La2 Se3 [P21/m] / PET-OMAD-S (machine-learned potential) / conventional cell volume 319.8 Å³ / number of atoms in the cell 10
C1 O2 Ti4 [P-3m1] / r2SCAN+rVV10 / unit cell volume 683.5 Å³ / number of atoms in the cell 63
Cs2 Cu1 I6 Mn1 [P-3m1] / PET-OMat-S (machine-learned potential) / unit-cell volume 401.1 Å³ / number of atoms in the cell 10 / volume per atom 40.11 Å³
In1 Ni4 Si1 [P-6m2] / SevenNet-l3i5 (machine-learned potential) / volume of the conventional unit cell (Z = 1) 73.88 Å³